First-principles data

Calculations on YLu3Zr2P6 in Amm2, orthorhombic with r2SCAN+SOC yield a unit cell volume (24 atoms) of 485.7 Å³.
With DFT-r2SCAN, we obtain for Ti4MnSe8 in R-3m, rhombohedral (remark: doubtful) a unit-cell volume (hexagonal axes) of 861.4 Å³ and a number of formula units Z of 3.